DFT results

| crystal | symmetry | method | absorptive part ε_2 of the interband dielectric function averaged from 800 to 2500 nm |
|---|---|---|---|
| tetragonal Y4ScZn5 | P4/mmm, no. 123 | DFT-r2SCAN | 14 |
| tetragonal LaCuAs2 | I4/mmm, no. 139 | DFT-r2SCAN | 16 |
| orthorhombic Y2IrPtGa4 | Amm2, no. 38 | DFT-r2SCAN | 23 |
| hexagonal HfPdAl | P-62c, no. 190 | DFT-r2SCAN | 33 |
| Ca2Co5B4 | Fmmm | DFT-r2SCAN | 29 |
| orthorhombic ordered Zr0.25Ti0.75 | Pmmn, no. 59 | DFT-r2SCAN | 47 |
| Pd6CuSb | P4/mmm | DFT-r2SCAN | 48 |
| tetragonal MoCrIr2 | P4/mmm, no. 123 | DFT-r2SCAN | 48 |